DFT results

r2SCAN run on Rb2AgBiCl6 in Fm-3m, on the lattice of Cs2AgBiCl6 finished: mean electron mass = 0.38 m_e
PBEsol run on CsK₃Br₄ in Pm-3m finished: mean electron mass = 0.38 m_e
SCAN run on BeS2 in Cccm, +4.5% biaxial strain in the (001) plane, other dimensions held finished: mean electron mass = 0.31 m_e
PBEsol run on CaSnGeO₅ in C2/c finished: mean electron mass = 0.34 m_e
r²SCAN+rVV10 run on Ba3PbSe4 in Pm-3m finished: mean electron mass = 0.22 m_e
LDA run on zinc-blende ZnS, +1.5% [001] uniaxial strain finished: mean electron mass = 0.17 m_e; vs experimental value: unstrained ZnS (cubic, F-43m): electron mass = 0.34 m_e
r2SCAN run on ScInGa₂O₆ in R3 finished: mean electron mass = 0.31 m_e
r2SCAN run on rock-salt SrO in Fm-3m finished: mean electron mass = 0.52 m_e; vs experimental value: electron mass = 0.77 m_e (polaron, Hall mobility)
PBE run on Al₂B₃N₄P in Imm2 finished: mean electron mass = 0.52 m_e
r²SCAN+D3(BJ) run on 2H-SnS2 in P-3m1, -1% biaxial strain in the (0001) plane finished: mean electron mass = 0.42 m_e
LDA run on Li₂Zn₂AsP in P-4m2, 1/1 SL finished: mean electron mass = 0.29 m_e
r²SCAN+D4 run on TiIrBi in F-43m finished: mean electron mass = 0.53 m_e
PBE+D3(BJ) run on CrO₃ in Ama2 (remark: doubtful) finished: mean electron mass = 6.39 m_e
PBE run on Ba₃Hf₂SnO₉ in P4/mmm finished: mean electron mass = 0.43 m_e
WC run on Ba₄PbO₅ in I4/mmm finished: mean electron mass = 0.25 m_e
PBEsol run on B₂PN in Cm (remark: doubtful) finished: mean electron mass = 0.42 m_e